| Formula | Space group | System | Method | Remark | Result |
|---|---|---|---|---|---|
| Zn3In2Se6 | R3, #146 | native selenium interstitial | HSE06 | - | charge-state transition level (+1/0) referenced to the VBM 0.58 eV; charge-state transition level (+1/0) under the CBM 1.30 eV |
| cubic Sc2O3 | Ia-3, #206 | fluorine at the oxygen position next to fluorine at the oxygen position | HSE06 | - | charge-state transition level (+2/0) referenced to the VBM 5.01 eV; charge-state transition level (+2/0) under the CBM 0.69 eV; charge-state transition level (0/-1) referenced to the VBM 5.39 eV; charge-state transition level (0/-1) under the CBM 0.30 eV; charge-state transition level (-1/-2) referenced to the VBM 5.64 eV; charge-state transition level (-1/-2) under the CBM 0.05 eV |
| amorphous Ga2O3 | - | P on O's site, mean over sites | HSE06 | this method failed its lab check; a learned potential made the glass | charge-state transition level (+1/0) referenced to the VBM 3.35 eV; charge-state transition level (+1/0) under the CBM 0.40 eV; charge-state transition level (0/-1) referenced to the VBM 2.38 eV; charge-state transition level (0/-1) under the CBM 1.37 eV; charge-state transition level (+1/-1) referenced to the VBM 2.87 eV; charge-state transition level (+1/-1) under the CBM 0.88 eV |
| Mg2ZnO3 | Cmc21 | interstitial H | DD-RSH-CAM | - | charge-state transition level (+1/-1) referenced to the VBM 5.39 eV; charge-state transition level (+1/-1) under the CBM 0.90 eV |